Simulation summary

Compound  Symmetry  System  Functional  Total moment difference (final − initial) [μ_B]
Rb3MnF5  I4/mcm, no. 140  neutral F vacancy (V_F), F-rich growth conditions, 16l position at fractional coordinates 0.15, 0.65, 0.35  r2SCAN+U  1